Calculations on B1 Na1 O4 Si1 (P1, no. 1) with r²SCAN yield a volume of the conventional unit cell of 287.0 Å³, a number of formula units Z of 4 and a volume per atom of 10.25 Å³.

Calculations on LaCd2SbO6 (Cm) with HSE06 yield a volume of the conventional unit cell of 269.8 Å³ and a number of formula units Z of 2.

With r²SCAN, we obtain for CaF2-type nickel disilicide a volume of the conventional unit cell (Z = 4) of 156.4 Å³ and a volume per atom of 13.03 Å³.

With PET-OMat-S (machine-learned potential), we obtain for PbHfS3 (Pnma) a volume of the conventional unit cell (20 atoms) of 466.9 Å³ and a volume per atom of 23.35 Å³.

Calculations on Cd1 Cs1 Li1 Se2 (I-4m2, no. 119) with LAK yield a volume of the conventional unit cell of 298.4 Å³ and a number of formula units Z of 2.

Calculations on Ag1 Sb3 (R-3m, no. 166) with r²SCAN+rVV10 yield a volume of the conventional unit cell (hexagonal axes) of 310.6 Å³ and a number of formula units Z of 3.

Calculations on AuAgPb4 (P4/mmm) with HSE06 yield a volume of the conventional unit cell of 170.5 Å³ and a number of atoms in the cell of 6.

Calculations on C1 Ge5 (P2_1, no. 4) with PET-MAD-S 1.6 (machine-learned potential) yield a volume of the conventional unit cell of 207.6 Å³ and a number of atoms in the cell of 12.